## HfSn3O8 (Immm)
r2SCAN+rVV10 results
remark: doubtful: it includes the strain energy of another functional's geometry
excess enthalpy over a mechanical mixture of P42/mnm SnO₂ and P42/mnm HfO₂: 16.03 meV per atom